DFT results

| crystal | space group | theory | remark | result |
|---|---|---|---|---|
| Ag1 Rh1 Ti4 | P4/mmm, tetragonal | WC | - | unit-cell volume 95.36 Å³; number of formula units Z 1; volume per atom 15.89 Å³ |
| Cd1 Te2 Zn1 | P4̄m2, tetragonal | GGA-PBEsol | - | unit-cell volume 123.7 Å³; number of formula units Z 1 |
| Ni3 Se4 V1 | Ima2, orthorhombic | r²SCAN | doubtful | unit-cell volume 616.8 Å³; number of formula units Z 4 |
| La3 N1 Pd1 | Pnma, orthorhombic | r²SCAN | - | unit-cell volume 498.4 Å³; number of atoms in the cell 20; volume per atom 24.92 Å³ |
| hR3-CaSi₂ | - | PET-OMAD-S (machine-learned potential) | - | unit-cell volume (hexagonal axes, Z = 3) 196.8 Å³ |
| Bi1 Mn1 Rb1 | P4/nmm, tetragonal | PET-OMat-S (machine-learned potential) | not the ground state | unit-cell volume (6 atoms) 213.8 Å³; volume per atom 35.64 Å³ |
| ordered CdS₀.₅Se₀.₅ | P4/mmm, tetragonal | LDA | - | unit-cell volume 82.87 Å³; number of atoms in the cell 4; volume per atom 20.72 Å³ |
| ordered Ga₀.₅Al₀.₅N | P3m1, trigonal | PET-OMat-S (machine-learned potential) | - | unit-cell volume 44.75 Å³; number of atoms in the cell 4 |